DFT results

Within AMSET without the carriers' screening of phonons (r²SCAN's bands fitted to HSE06's, with spin-orbit coupling), MoTeS (space group P-3m1) is found to have an electron mobility at n = 10¹⁹ cm⁻³ and 900 K (AMSET) of 21 cm² V⁻¹ s⁻¹.